## V2LaO6 (space group No. 12)
PET-OMat-S (machine-learned potential) results
unit cell volume: 292.0 Å³
number of formula units Z: 2

## Fe5Co4Ge3O16 (space group No. 8)
r2SCAN results
unit cell volume: 584.6 Å³
number of atoms in the cell: 56
volume per atom: 10.44 Å³

## Ta4Cr2N3 (space group C2/m)
MACE-MPA-0 (machine-learned potential) results
unit cell volume: 219.0 Å³
number of formula units Z: 2

## Cr2VTiN4 (space group No. 25)
PBEsol results
remark: doubtful
unit cell volume (Z = 1): 69.31 Å³
volume per atom: 8.664 Å³

## Ti4Mg3N7 (space group No. 12)
r2SCAN results
unit cell volume (28 atoms): 270.8 Å³

## ReLaC (space group No. 131)
PBE results
unit cell volume: 116.5 Å³
number of formula units Z: 2

## FeCs2F7 (space group No. 139)
HSE06 results
unit cell volume (Z = 4): 785.6 Å³
volume per atom: 19.64 Å³

## scandium aluminate (space group No. 161)
PBEsol results
unit cell volume (hexagonal axes, Z = 6): 292.2 Å³

## Zn2SSe (space group No. 115)
CHGNet 0.3.0 (machine-learned potential) results
unit cell volume: 87.17 Å³
number of formula units Z: 1

## La2Si3 (space group No. 44)
rSCAN results
unit cell volume (10 atoms): 250.7 Å³
volume per atom: 25.07 Å³

## TaSi4C5 (space group Imm2)
r2SCAN results
unit cell volume: 220.9 Å³
number of atoms in the cell: 20

## C4H4N6O7 (space group No. 2)
r2SCAN+rVV10 results
unit cell volume (42 atoms): 449.0 Å³

## GaInPAs (space group No. 156)
PET-MAD-S 1.6+D3(BJ) (machine-learned potential) results
unit cell volume (4 atoms): 95.61 Å³
volume per atom: 23.90 Å³

## magnesium thioaluminate (space group No. 31)
r2SCAN+rVV10 results
unit cell volume: 303.7 Å³
number of formula units Z: 2
volume per atom: 21.69 Å³

## Zn2SeTe (space group P-4m2)
MACE-MPA-0+D3(BJ) (machine-learned potential) results
unit cell volume: 102.6 Å³
number of formula units Z: 1
volume per atom: 25.64 Å³

## Zn2MgO3 (space group No. 156)
LDA results
unit cell volume (Z = 1): 67.84 Å³
volume per atom: 11.31 Å³